DFT (r2SCAN) gives SrPt2Ge (Pnma, orthorhombic) a formation enthalpy of -0.82 eV per atom. DFT (r2SCAN) gives ZrNiRu2B (P4/mmm, tetragonal) a plasma frequency of 3.14 eV, an RMS Fermi velocity of 4.52 ×10⁵ m/s, a ρ·λ of 24.6 ×10⁻¹⁶ Ω m², a ħω_p,min of 2.18 eV, a plasma frequency along the direction where it is highest of 3.53 eV and a figure of merit ρλ along the optimal transport axis of 19.6 ×10⁻¹⁶ Ω m². r²SCAN+U gives NiSn2F6 (C2/c, monoclinic) a theoretical minimum direct band gap of 3.64 eV and a theoretical E_gap with SO coupling of 3.55 eV. r²SCAN+U+rVV10 shifted to the HSE06 gap predicts that Na2AgCrBr6 (R3, rhombohedral) has a static refractive index n(0) of 2.07, a high-frequency dielectric constant of 4.29, an optical constant n at 589 nm of 2.29, a static electronic birefringence of 0.020, a refractive-index anisotropy at 589 nm of 0.041 and a direct-transition absorption onset at α = 1 × 10⁴ cm⁻¹ of 2.53 eV. DFT (r2SCAN) predicts that CoSi4 (I4/mmm, tetragonal) has a G of 100 GPa, an E of 247 GPa, a Poisson coefficient of 0.23, a volumetric mass density of 4.08 g/cm³, an inverse volume compressibility of 153 GPa and a universal anisotropy index A^U of 0.25. r²SCAN+rVV10 predicts that SrLa3Y2Te6 (C2/m) has a strontium 4d density of states at the Fermi energy per eV per strontium atom of 0.39, a lanthanum 5d density of states at the Fermi energy per eV per lanthanum atom of 1.12, a lanthanum 4f density of states at the Fermi energy per eV per lanthanum atom of 0.24, an yttrium 4d density of states at the Fermi energy per eV per yttrium atom of 0.94, a tellurium 5s density of states at the Fermi energy per eV per tellurium atom of 0.005 and a tellurium 5p density of states at the Fermi energy per eV per tellurium atom of 0.078. hybrid DFT (HSE06) gives Sc2OsNi (P4/mmm, tetragonal) a bulk elastic modulus of 137 GPa. SevenNet-l3i5 (machine-learned potential) gives Pb2SnSi3C6 (P1, triclinic) a modulus of rigidity (Hill average) of 33.82 GPa, an isotropic Young's modulus in the Voigt–Reuss–Hill (VRH) scheme of 91.56 GPa, a Poisson's ratio (Hill) of 0.354, a polycrystalline P-wave velocity of 4.788 km s⁻¹, a polycrystalline transverse sound velocity of 2.278 km s⁻¹ and an elastic-constant Debye temperature T_D of 311.9 K. PBEsol+DMFT at 600 K with a fixed double counting, paramagnetic gives LiNi2Pd9Te2 (P4/mmm, tetragonal) (double counting: fixed, bands: pbesol, kelvin: 600) a theoretical paramagnetic-phase band gap from dynamical mean-field theory of 0.0 eV, a max. long-lived local moment m_z (DMFT, PM phase) of 0.79 μB and a highest DMFT-calculated instantaneous local moment along the quantization axis of 1.06 μB. r²SCAN+U predicts that Ba2NiIrO6 (Fm-3m, cubic) has a highest phonon frequency ω_max of 730 cm^-1, a centroid of the phonon DOS of 299 cm^-1, a Debye characteristic temperature from the first moment of the phonon spectrum of 573 K, a width of the widest forbidden frequency range between phonon bands of 109 cm^-1, a ZPVE of 55.6 meV atom⁻¹ and a constant-volume specific heat (Cv, 298 K) of 0.329 kJ/(kg K). r²SCAN+U gives Sr3Cr2ZrO9 (C2, monoclinic) an effective electron mass at 6° to the a* axis of 15 m_0 and an electron effective mass along the b axis of 17 m_0. DFT (r2SCAN) predicts that La3Ru4Ga4 (I-43m) has an elastic constant C11 of 153 GPa, an elastic constant C12 of 88.5 GPa and an elastic constant C44 of 44.3 GPa.